DFT results

Mo3TaSe8 (space group P-6m2) was studied in r2SCAN+D3(BJ), where its unit cell volume equals 250.5 Å³, its number of formula units Z equals 1 and its volume per atom equals 20.88 Å³.

Within r2SCAN, OsHfSi (space group Amm2) is found to have a unit cell volume (36 atoms) of 560.9 Å³ and a volume per atom of 15.58 Å³.

Within r2SCAN, Al7LiSi2N10 (space group P2_1) is found to have a unit cell volume of 404.0 Å³, a number of atoms in the cell of 40 and a volume per atom of 10.10 Å³.

Within r2SCAN+U, vanadium(IV) oxide(M1) is found to have a volume of the unit cell of 118.2 Å³ and a number of formula units Z of 4.

Within PBE, ordered Rb0.2Li0.8Br (space group P2_1) is found to have a unit cell volume (20 atoms) of 591.6 Å³.

Within r2SCAN+U, Cu3LuBa2O6 (space group P4/mmm) is found to have a cell volume of 174.5 Å³, a number of atoms in the cell of 12 and a volume per atom of 14.54 Å³.

BiRhBaO6 (space group P-31m) was studied in r2SCAN, where its unit cell volume (18 atoms) equals 288.5 Å³.

Within PET-OMat-S (machine-learned potential), C5Ge4Si3 (space group P3m1) is found to have a cell volume of 156.2 Å³ and a number of formula units Z of 1.

Zr2CAs (space group P6_3/mmc) was studied in r2SCAN, where its cell volume (Z = 2) equals 132.0 Å³.

Within MACE-MPA-0 (machine-learned potential), MnFe2PtNi2 (space group P4mm) is found to have a unit cell volume of 76.33 Å³, a number of atoms in the cell of 6 and a volume per atom of 12.72 Å³.

Within HSE06, cadmium hafnate (CdHfO3) (space group R-3) is found to have a unit cell volume (hexagonal axes) of 394.1 Å³ and a number of formula units Z of 6.

Within r2SCAN+D3(BJ), trimagnesium diphosphide (Mg3P2) (space group P-3m1) is found to have a cell volume V (5 atoms) of 94.70 Å³ and a volume per atom of 18.94 Å³.

Within MACE-MPA-0 (machine-learned potential), NbTa3N4O4 (space group Cm) is found to have a unit-cell volume of 334.8 Å³ and a number of formula units Z of 2.

Within r2SCAN, cubic caesium lead bromide (space group Pm-3m) is found to have a unit cell volume of 210.0 Å³ and a number of formula units Z of 1.

Within r2SCAN, YGaGe (space group P-6m2) is found to have a cell volume (3 atoms) of 61.62 Å³.

PtLa3Si2 (space group Pnma) was studied in r2SCAN, where its conventional cell volume (Z = 4) equals 644.9 Å³ and its volume per atom equals 26.87 Å³.

Al5CuY3 (space group P-62m) was studied in r2SCAN+D3(BJ)-ATM, where its unit cell volume (9 atoms) equals 180.2 Å³.

NaSrP (space group P-62m) was studied in PBEsol, where its unit cell volume (9 atoms) equals 222.7 Å³.

WSnS2Se2 (space group Cm) was studied in r2SCAN+rVV10, where its unit-cell volume equals 272.9 Å³, its number of formula units Z equals 2 and its volume per atom equals 22.74 Å³.

VTi2WO8 (space group C2/m) was studied in PBE, where its conventional cell volume (24 atoms) equals 261.9 Å³.

NiPd3Co3Fe7 (space group P4mm) was studied in PBE, where its conventional cell volume (14 atoms) equals 175.0 Å³.

AgPd2La2 (space group Cmmm) was studied in CHGNet 0.3.0 (machine-learned potential), where its cell volume V equals 249.0 Å³ and its number of atoms in the cell equals 10.

Within rev-vdW-DF2, MoWS2Te2 (space group Cm) is found to have a unit cell volume of 266.3 Å³ and a number of formula units Z of 2.

RbLiCdO2 (space group P3m1) was studied in PBEsol, where its unit-cell volume equals 76.34 Å³ and its number of formula units Z equals 1.

Zn3Ge7P6 (space group P-42m) was studied in r2SCAN, where its volume of the unit cell (32 atoms) equals 660.2 Å³.

Within MS2, IrHfLiSi (space group F-43m) is found to have a volume of the unit cell of 229.9 Å³, a number of formula units Z of 4 and a volume per atom of 14.37 Å³.

Ga2TeSe (space group P-6m2) was studied in LDA, where its volume of the conventional unit cell equals 209.2 Å³ and its number of formula units Z equals 2.

Within r2SCAN, Pt6VTa (space group Pmm2) is found to have a cell volume (Z = 1) of 121.4 Å³.

Within r2SCAN, Sc2LaS3 (space group P-3m1) is found to have a unit-cell volume of 120.5 Å³ and a number of formula units Z of 1.

YBa2O3F (space group P4/nmm) was studied in SOGGA, where its unit cell volume equals 252.3 Å³ and its number of formula units Z equals 2.

PdRhAs (space group P4/nmm) was studied in SOGGA11, where its unit-cell volume equals 95.33 Å³, its number of atoms in the cell equals 6 and its volume per atom equals 15.89 Å³.

Within r2SCAN, Pt3TeO6 (space group R3) is found to have a conventional cell volume (hexagonal axes) of 399.5 Å³ and a number of formula units Z of 3.